Simulation summary

Zr2TaCu3 (space group P4/mmm)
functional: optPBE-vdW
density of states within about 0.2 eV of the Fermi level: 0.979 states/eV per atom

YNbO4 (010) (C2/c) grown on TiS2 (0001) (P-3m1)
functional: r2SCAN+rVV10
work of separation: 0.26 J/m²
shortest distance across: 2.89 Å
interface dipole: -0.04 eV

ScHfFeIr (space group F-43m)
functional: DFT (r2SCAN)
formation energy: -0.6 eV per atom

ZrAs3 (space group P21/m), no spin
functional: r2SCAN+D4
volume: 20 Å³ per atom

W5Mo7 (space group C2/m)
functional: DFT (r2SCAN)
elastic constant (C44): 123 GPa
elastic constant (C55): 171 GPa
elastic constant (C66): 123 GPa
elastic constant (C15): -0.4 GPa
elastic constant (C25): 0.7 GPa
elastic constant (C35): 0.0 GPa

VNiB2 (space group Pnma)
functional: DFT (r2SCAN)
field gradient Vzz (V): 0.95 ×10²¹ V/m²
field gradient's asymmetry (V): 0.94
quadrupole coupling size (V): 1.19 MHz
highest NQR line (V): 0.231 MHz
field gradient Vzz (Ni): 2.36 ×10²¹ V/m²
field gradient's asymmetry (Ni): 0.57

PbNp(PO4)2 (space group R-3)
functional: hybrid DFT (HSE06)
computed band gap: 4.0 eV

Ba2Ta2O7 (space group Cmcm)
functional: DFT (r2SCAN)
electron density of states mass: 1.5 m_e
effective density of conduction states at 300 K: 4.8e+19 per cm³
distance to the next conduction band: 0.03 eV
hole mass: 2.3 m_e
hole density of states mass: 3.1 m_e
effective density of valence states at 300 K: 1.3e+20 per cm³

NiScON (space group P4/mmm)
functional: r2SCAN and PBEsol+U
highest polar longitudinal frequency: 644 cm-1

Al-N glass (50 at.% N, balance Al), substitutional Au impurity at the Al site, mean over sites
functional: hybrid DFT (HSE06)
remark: this method failed its lab check in oxides; a learned potential made the glass
effective correlation energy U (charge -1): 0.41 eV

Ta4AuSiC2 (space group P-6m2)
functional: DFT (r2SCAN)
mean Bader basin volume (Ta): 12.8 Å³
mean Bader basin volume (Au): 22.7 Å³
mean Bader basin volume (Si): 17.8 Å³
mean Bader basin volume (C): 11.3 Å³

AgBiO(SeO4) (space group C2/c)
functional: DFT (r2SCAN)
formation energy: -0.7 eV per atom

CuMg2IrO6 (space group P21/c), (110) facet
functional: DFT (r2SCAN)
surface energy: 1.3 J/m²

(NH4)6Zn6RhF21 (space group R-3)
functional: r2SCAN+rVV10
volume: 8 Å³ per atom

Ga2AlBP4 (space group Amm2), -1.5% uniaxial strain along [010]
functional: hybrid DFT (HSE06)
computed smallest direct gap: 1.761 eV

ScCoSn3 (space group Cmmm)
functional: DFT (r2SCAN)
mean interband ε2 from 800 to 2500 nm: 16